First-principles data

CeMg12 (I4/mmm) was studied in r²SCAN, where its density of states at the Fermi level equals 0.40 per eV per atom. Ge in place of Si at the interface of ZrSi2(010) on Si(001) (1.69×10¹⁴ per cm²) was studied in r²SCAN (remark: the contact is strongly strained; an idealized interface; this method failed its lab check), where its E(impurity at interface) − E(impurity in bulk Si) equals -0.04 eV, its impurity segregation energy (interface minus bulk ZrSi2) equals 0.05 eV and its dopant energy difference (ZrSi2 interior minus Si interior) equals -0.10 eV. The point defect P_Si in K2NiF4-type Ca2SiO4 was studied in r²SCAN with HSE06 band edges (remark: further charges may be stable), where its charge-state transition level (-/+) referenced to the VBM equals 4.94 eV and its charge-state transition level (-/+) under the CBM equals 1.19 eV. CrRhAs2 (Pmn2_1) was studied in r²SCAN + SOC, where its spin-only saturation magnetization μ₀M_s equals 0.48 T.